First-principles data

Task: estimate the r²SCAN result for YCuAu in P-6m2.
Answer: partial DOS of Y 4d states at EF per eV and Y atom 0.83, partial DOS of Cu 3d states at EF per eV and Cu atom 0.072 and partial DOS of Au 5d states at EF per eV and Au atom 0.058

Task: estimate the r²SCAN result for Bi2Sn2InPt7 in I4/mmm.
Answer: partial DOS of Bi 6p states at EF per eV and Bi atom 0.50

Task: estimate the r²SCAN result for Pd2RuY5 in Pbam.
Answer: partial DOS of Y 4d states at EF per eV and Y atom 0.68, partial DOS of Ru 4d states at EF per eV and Ru atom 0.12 and partial DOS of Pd 4d states at EF per eV and Pd atom 0.091

Task: estimate the r²SCAN result for USeS in Pnma.
Answer: partial DOS of U 6d states at EF per eV and U atom 0.001, partial DOS of U 5f states at EF per eV and U atom 0.041, partial DOS of Se 4p states at EF per eV and Se atom 0.004 and partial DOS of S 3p states at EF per eV and S atom 0.002